According to r2SCAN, CdAs2O6 [P-31m] (T/K = 300) has a median phonon MFP for thermal transport of 24 nm, a v_median of heat-carrying phonons of 3.2 km s⁻¹ and a median lifetime of heat-carrying phonons of 8.9 ps.

According to r2SCAN, ordered Mg0.5Hg0.5S [Cm] (T/K = 300) has a median phonon MFP for thermal transport of 8.1 nm, a v_median of heat-carrying phonons of 2.0 km s⁻¹ and a median lifetime of heat-carrying phonons of 3.8 ps.

According to r2SCAN+rVV10, Zn4TeSe3 [P-43m] (at 300 K) has a median phonon MFP for thermal transport of 170 nm, a v_median of heat-carrying phonons of 2.2 km s⁻¹ and a median lifetime of heat-carrying phonons of 64 ps.

According to r2SCAN+U, RbCrV2O7 [P2/c] (T/K = 300) has a median phonon MFP for thermal transport of 15 nm, a v_median of heat-carrying phonons of 2.5 km s⁻¹ and a median lifetime of heat-carrying phonons of 7.4 ps.

At the r2SCAN level, ZnScAlS4 [Imma] (T/K = 600) shows a median phonon MFP for thermal transport of 46 nm, a v_median of heat-carrying phonons of 3.4 km s⁻¹ and a median lifetime of heat-carrying phonons of 12 ps.

At the r2SCAN level, Ta2Co2GaSb [I-42d] (T/K = 600) shows a median phonon MFP for thermal transport of 40 nm, a v_median of heat-carrying phonons of 2.8 km s⁻¹ and a median lifetime of heat-carrying phonons of 12 ps.

At the r2SCAN+rVV10 level, Ba2P2S6 [P21/c] (at 600 K) shows a median phonon MFP for thermal transport of 19 nm, a v_median of heat-carrying phonons of 1.9 km s⁻¹ and a median lifetime of heat-carrying phonons of 8.6 ps.

At the r2SCAN+rVV10 level, Ba2SrAl2As4 [C2/m] (T/K = 300) shows a median phonon MFP for thermal transport of 25 nm, a v_median of heat-carrying phonons of 2.0 km s⁻¹ and a median lifetime of heat-carrying phonons of 12 ps.